Calculated properties

crystal, space group, theory, compression modulus [GPa]
monoclinic AmCl2S2, C2/m, r2SCAN+rVV10, 17
Li3Ba2AgBi4, P-4m2, r2SCAN+rVV10, 38